DFT results

## Hf₂ZnIn (P4/mmm, tetragonal)
HISS results
cell volume: 78.82 Å³
number of atoms in the cell: 4

## ordered BaSr₀.₅Ca₀.₅Sb (P4̄m2, tetragonal)
r2SCAN+SOC results
cell volume (6 atoms): 234.4 Å³

## Hf₃N₂ (R3m, rhombohedral)
PET-OMat-S (machine-learned potential) results
cell volume (hexagonal axes, 15 atoms): 209.9 Å³

## SnGeO4 (P21/c)
rigid-ion Morse (force field) results
cell volume: 127.4 Å³
number of atoms in the cell: 12

## HgBr2 (P-3m1)
r2SCAN+rVV10 results
cell volume (Z = 1): 88.05 Å³
volume per atom: 29.35 Å³

## AuMn (Pm3̄m, cubic)
DFT-PBEsol results
remark: not the ground state
cell volume: 31.34 Å³
number of formula units Z: 1

## InAsO₄ (indium arsenate) (P2₁/c, monoclinic)
DFT-r2SCAN results
cell volume (12 atoms): 129.5 Å³
volume per atom: 10.79 Å³

## Li₂TaNbS₆ (R3, rhombohedral)
DFT-PBE results
cell volume (hexagonal axes): 585.5 Å³
number of formula units Z: 3

## NbRhSb (F4̄3m, cubic)
r2SCAN+rVV10 results
cell volume: 235.2 Å³
number of atoms in the cell: 12

## Fe₂Co₃Pt₂Ni (Amm2, orthorhombic)
DFT-PBEsol results
cell volume (Z = 2): 191.0 Å³
volume per atom: 11.94 Å³

## GeSi₂C₂Sn (I4̄m2, tetragonal)
DFT-PBE results
cell volume: 189.6 Å³
number of formula units Z: 2

## SrFe₅P₃ (Cmcm, orthorhombic)
DFT-r2SCAN results
cell volume (Z = 4): 523.1 Å³

## CsKH₆HfO₆ (R3, rhombohedral)
DFT-PBE results
remark: doubtful: it relaxed to a cell whose proportions differ from the given one's by over 8%
cell volume (hexagonal axes, Z = 3): 552.8 Å³

## Ag4Co (Ibam)
PET-OMat-S (machine-learned potential) results
cell volume (20 atoms): 337.8 Å³

## ThGe₃ (Cmcm, orthorhombic)
r2SCAN+rVV10 results
cell volume (16 atoms): 353.9 Å³

## Cs₂Fe₂Br₇ (Cm, monoclinic)
r2SCAN+U+rVV10 results
cell volume (Z = 2): 836.2 Å³
volume per atom: 38.01 Å³